Simulation summary

| Formula | Space group | System | Theory | Remark | Result |
|---|---|---|---|---|---|
| Ba2 O5 S1 | No. 12 | - | r²SCAN | - | S_vib(50 K) 33.6 J/(mol K); S_vib(100 K) 84.0 J/(mol K); S_vib(200 K) 157.6 J/(mol K); S_vib(298 K) 212.0 J/(mol K); S_vib(600 K) 326.4 J/(mol K); S_vib(1000 K) 421.6 J/(mol K) |
| Bi1 Hf1 | No. 63 | - | a learned potential, harmonic, on a structure that the potential relaxed and DFT didn't | - | first phononic band gap edge ratio from a machine-learned interatomic potential (upper/lower, 1 when there is no gap) 1; zero-point vibrational energy (ZPVE) from a machine-learning interatomic potential 19.3 meV/atom; MLIP vibrational entropy S_vib at 298 K 88.2 J/(mol K) |
| BaCaMg6 | Amm2 | - | r²SCAN | - | energy above the hull (EAH) 118 meV/atom; atomisation energy per atom 1.78 eV atom⁻¹; total density of states (TDOS) at EF 0.61 per eV per atom; unrenormalised electronic heat capacity coefficient 11.44 mJ/(mol K²); density ρ 2.24 g cm⁻³ |
| Au8 Mg1 Pt2 | No. 12 | - | r²SCAN | - | energy above the hull (EAH) 68 meV/atom; atomisation energy per atom 3.82 eV atom⁻¹; total density of states (TDOS) at EF 0.34 per eV per atom; unrenormalised electronic heat capacity coefficient 8.9 mJ/(mol K²); density ρ 17.74 g cm⁻³; spin-orbit-corrected formation energy per atom -0.145 eV atom⁻¹ |
| Hf1 Mg4 N4 | No. 58 | - | PET-MAD, harmonic, at constant volume, on a structure that the potential relaxed and DFT didn't | - | harmonic heat capacity at 298 K by a learned potential 167.4 J/(mol K) |
| Cu4 F12 Sr1 | No. 204 | - | r²SCAN | - | energy above the hull (EAH) 0.0 meV/atom; atomisation energy per atom 3.83 eV atom⁻¹; total density of states (TDOS) at EF 0.08 per eV per atom; unrenormalised electronic heat capacity coefficient 3.2 mJ/(mol K²); density ρ 4.24 g cm⁻³ |
| Al2 Ga1 Ni9 | No. 123 | - | r²SCAN | - | energy above the hull (EAH) 0.0 meV/atom; atomisation energy per atom 4.70 eV atom⁻¹; total density of states (TDOS) at EF 0.51 per eV per atom; unrenormalised electronic heat capacity coefficient 14.5 mJ/(mol K²); density ρ 8.20 g cm⁻³ |
| Se2 Sn1 Ti1 | No. 194 | - | r²SCAN | - | energy above the hull (EAH) 85 meV/atom; atomisation energy per atom 4.14 eV atom⁻¹; total density of states (TDOS) at EF 0.40 per eV per atom; unrenormalised electronic heat capacity coefficient 3.76 mJ/(mol K²); density ρ 5.63 g cm⁻³; spin-orbit-corrected formation energy per atom -0.885 eV atom⁻¹ |
| Rh3 Sb1 | No. 221 | lattice fixed to that of VRh3 | PBEsol+DMFT | - | Sommerfeld coefficient γ 4.032 mJ/(mol K²) |
| Pt2 Rh1 Ru1 | No. 160 | - | r²SCAN | - | energy above the hull (EAH) 25 meV/atom; atomisation energy per atom 5.79 eV atom⁻¹; total density of states (TDOS) at EF 1.15 per eV per atom; unrenormalised electronic heat capacity coefficient 10.80 mJ/(mol K²); density ρ 17.04 g cm⁻³; spin-orbit-corrected formation energy per atom -0.006 eV atom⁻¹ |
| Y2Fe | C2/m | - | r²SCAN | - | energy above the hull (EAH) 98 meV/atom; atomisation energy per atom 4.21 eV atom⁻¹; total density of states (TDOS) at EF 0.73 per eV per atom; unrenormalised electronic heat capacity coefficient 5.13 mJ/(mol K²); density ρ 4.99 g cm⁻³ |
| As1 Nb2 Pd8 | No. 71 | - | r²SCAN | - | energy above the hull (EAH) 87 meV/atom; atomisation energy per atom 4.76 eV atom⁻¹; total density of states (TDOS) at EF 0.47 per eV per atom; unrenormalised electronic heat capacity coefficient 12.2 mJ/(mol K²); density ρ 10.61 g cm⁻³ |
| Ge2 Mn1 O6 | No. 136 | - | r2SCAN+U | - | CV at 50 K 8.1 J/(mol K); CV at 100 K 41.4 J/(mol K); CV at 200 K 108.9 J/(mol K); CV at 298 K 152.1 J/(mol K); CV at 600 K 200.7 J/(mol K); CV at 1000 K 215.1 J/(mol K) |
| Nb2 Pd1 Se6 | No. 12 | -0.5% (100) biaxial strain | PBEsol+DMFT | - | Sommerfeld coefficient γ 4.482 mJ/(mol K²) |
| orthorhombic nickel germanide (NiGe) | No. 62 | - | PBEsol+DMFT | - | Sommerfeld coefficient γ 1.380 mJ/(mol K²) |
| N3 S3 Sc2 Zr4 | No. 15 | - | r²SCAN | - | energy above the hull (EAH) 57 meV/atom; atomisation energy per atom 6.45 eV atom⁻¹; total density of states (TDOS) at EF 0.37 per eV per atom; unrenormalised electronic heat capacity coefficient 10.4 mJ/(mol K²); density ρ 5.57 g cm⁻³ |
| a-Hf0.94Nb0.06O2.03 | - | - | r2SCAN+rVV10 | a learned potential made the glass | vibrational entropy S_vib at 300 K 2.42 k_B per atom; vibrational zero-point energy 68.1 meV/atom |
| Ge1 Ir4 Sb3 Sr2 | No. 115 | - | r²SCAN | - | energy above the hull (EAH) 44 meV/atom; atomisation energy per atom 4.95 eV atom⁻¹; total density of states (TDOS) at EF 0.40 per eV per atom; unrenormalised electronic heat capacity coefficient 9.3 mJ/(mol K²); density ρ 10.83 g cm⁻³; spin-orbit-corrected formation energy per atom -0.571 eV atom⁻¹ |
| Cu1 La2 Pd6 | No. 12 | - | r²SCAN | - | energy above the hull (EAH) 57 meV/atom; atomisation energy per atom 4.73 eV atom⁻¹; total density of states (TDOS) at EF 0.28 per eV per atom; unrenormalised electronic heat capacity coefficient 6.03 mJ/(mol K²); density ρ 9.65 g cm⁻³ |
| O6 Rh1 Sb1 Te1 | No. 4 | - | PET-MAD, harmonic, at constant volume, on a structure that the potential relaxed and DFT didn't | - | harmonic heat capacity at 298 K by a learned potential 167.4 J/(mol K) |
| mu-Ta7Ni6 | - | (10-11) surface, thickness t = 4.2 Å | PBEsol+DMFT | - | Sommerfeld coefficient γ 32.24 mJ/(mol K²) |
| Mg1 Pt6 Sb1 | No. 225 | - | r²SCAN | - | energy above the hull (EAH) 42 meV/atom; atomisation energy per atom 5.22 eV atom⁻¹; total density of states (TDOS) at EF 0.62 per eV per atom; unrenormalised electronic heat capacity coefficient 11.76 mJ/(mol K²); density ρ 17.25 g cm⁻³; spin-orbit-corrected formation energy per atom -0.394 eV atom⁻¹ |
| Ca4 P1 | No. 221 | - | r2SCAN+rVV10 | - | energy above the hull (EAH) 123 meV/atom; atomisation energy per atom 3.04 eV atom⁻¹; total density of states (TDOS) at EF 0.65 per eV per atom; unrenormalised electronic heat capacity coefficient 7.65 mJ/(mol K²); density ρ 1.75 g cm⁻³ |
| Fe2 Mn1 Sn3 | No. 65 | - | r²SCAN | - | CV at 50 K 45.0 J/(mol K); CV at 100 K 98.4 J/(mol K); CV at 200 K 132.6 J/(mol K); CV at 298 K 141.6 J/(mol K); CV at 600 K 147.6 J/(mol K); CV at 1000 K 148.8 J/(mol K) |